At the r²SCAN+rVV10 level, Ba2 Bi2 Zn1 (Ibam, #72) (at T = 300 K) shows a cubic force at classical thermal amplitudes (% of harmonic) of 22, a 100 × τ_4ph⁻¹/τ_total⁻¹ for heat-carrying modes of 6 and a percentage of lattice thermal conductivity from wave-like tunnelling of 6.
At the r²SCAN level, CuPS3 (P42/mnm) (at 600 K) shows a cubic force at classical thermal amplitudes (% of harmonic) of 26, a 100 × τ_4ph⁻¹/τ_total⁻¹ for heat-carrying modes of 29 and a percentage of lattice thermal conductivity from wave-like tunnelling of 13.
According to r²SCAN, B1 S3 Tb1 (Pna2₁, #33) (at T = 300 K) has a cubic force at classical thermal amplitudes (% of harmonic) of 16, a 100 × τ_4ph⁻¹/τ_total⁻¹ for heat-carrying modes of 5 and a percentage of lattice thermal conductivity from wave-like tunnelling of 8.
According to r²SCAN+U, BaCaVO(PO4)2 (P21/c) (at 300 K) has a cubic force at classical thermal amplitudes (% of harmonic) of 14, a 100 × τ_4ph⁻¹/τ_total⁻¹ for heat-carrying modes of 11 and a percentage of lattice thermal conductivity from wave-like tunnelling of 33.
According to r²SCAN, Ir2 Se4 Zn1 (Fd-3m, #227) (at T = 300 K) has a cubic force at classical thermal amplitudes (% of harmonic) of 14, a 100 × τ_4ph⁻¹/τ_total⁻¹ for heat-carrying modes of 4 and a percentage of lattice thermal conductivity from wave-like tunnelling of 1.
According to r²SCAN+U, Mg1 O6 Si2 V1 (C2/c, #15) (at T = 300 K) has a cubic force at classical thermal amplitudes (% of harmonic) of 13, a 100 × τ_4ph⁻¹/τ_total⁻¹ for heat-carrying modes of 9 and a percentage of lattice thermal conductivity from wave-like tunnelling of 7.
According to r²SCAN, orthorhombic PrGaO₃ (at T = 300 K) has a cubic force at classical thermal amplitudes (% of harmonic) of 14, a 100 × τ_4ph⁻¹/τ_total⁻¹ for heat-carrying modes of 5 and a percentage of lattice thermal conductivity from wave-like tunnelling of 9.
At the r²SCAN level, Cr1 O8 Pt3 (P6₃mc, #186) (at T = 300 K) shows a cubic force at classical thermal amplitudes (% of harmonic) of 12, a 100 × τ_4ph⁻¹/τ_total⁻¹ for heat-carrying modes of 2 and a percentage of lattice thermal conductivity from wave-like tunnelling of 1.
According to r²SCAN, Ba2PN3 (P-1) (at 300 K) has a cubic force at classical thermal amplitudes (% of harmonic) of 15, a 100 × τ_4ph⁻¹/τ_total⁻¹ for heat-carrying modes of 13 and a percentage of lattice thermal conductivity from wave-like tunnelling of 11.
According to r²SCAN+U, B1 Mn1 O3 (C2/c, #15) (at T = 300 K) has a cubic force at classical thermal amplitudes (% of harmonic) of 13, a 100 × τ_4ph⁻¹/τ_total⁻¹ for heat-carrying modes of 5 and a percentage of lattice thermal conductivity from wave-like tunnelling of 2.
According to r²SCAN, SrPtSbO6 (P312) (at 300 K) has a cubic force at classical thermal amplitudes (% of harmonic) of 15, a 100 × τ_4ph⁻¹/τ_total⁻¹ for heat-carrying modes of 4 and a percentage of lattice thermal conductivity from wave-like tunnelling of 3.
At the r²SCAN level, Y(SeO3)F (P21/c) (at 300 K) shows a cubic force at classical thermal amplitudes (% of harmonic) of 15, a 100 × τ_4ph⁻¹/τ_total⁻¹ for heat-carrying modes of 7 and a percentage of lattice thermal conductivity from wave-like tunnelling of 12.
At the r²SCAN level, Be1 F4 Li2 (R-3, #148) (at T = 300 K) shows a cubic force at classical thermal amplitudes (% of harmonic) of 21, a 100 × τ_4ph⁻¹/τ_total⁻¹ for heat-carrying modes of 20 and a percentage of lattice thermal conductivity from wave-like tunnelling of 19.
At the r²SCAN+rVV10 level, Cd2 Hg1 Se1 Te2 (Cmc2₁, #36) (at T = 300 K) shows a cubic force at classical thermal amplitudes (% of harmonic) of 25, a 100 × τ_4ph⁻¹/τ_total⁻¹ for heat-carrying modes of 33 and a percentage of lattice thermal conductivity from wave-like tunnelling of 15.
At the r²SCAN level, zircon-type ScAsO4 (I41/amd) (at 600 K) shows a cubic force at classical thermal amplitudes (% of harmonic) of 20, a 100 × τ_4ph⁻¹/τ_total⁻¹ for heat-carrying modes of 13 and a percentage of lattice thermal conductivity from wave-like tunnelling of 14.
At the r²SCAN+U level, Cr1 In2 O6 Sc1 (R3, #146) (at T = 300 K) shows a cubic force at classical thermal amplitudes (% of harmonic) of 15, a 100 × τ_4ph⁻¹/τ_total⁻¹ for heat-carrying modes of 4 and a percentage of lattice thermal conductivity from wave-like tunnelling of 2.
According to r²SCAN, TiO₂-II (Pbcn, #60) (at T = 300 K) has a cubic force at classical thermal amplitudes (% of harmonic) of 14, a 100 × τ_4ph⁻¹/τ_total⁻¹ for heat-carrying modes of 6 and a percentage of lattice thermal conductivity from wave-like tunnelling of 10.
At the r²SCAN level, B6 Ba7 Nb1 O18 (R-3, #148) (at T = 300 K) shows a cubic force at classical thermal amplitudes (% of harmonic) of 15, a 100 × τ_4ph⁻¹/τ_total⁻¹ for heat-carrying modes of 13 and a percentage of lattice thermal conductivity from wave-like tunnelling of 35.
At the r²SCAN+rVV10 level, MnHfSe4 (P2/m) (at 300 K) shows a cubic force at classical thermal amplitudes (% of harmonic) of 19, a 100 × τ_4ph⁻¹/τ_total⁻¹ for heat-carrying modes of 6 and a percentage of lattice thermal conductivity from wave-like tunnelling of 2.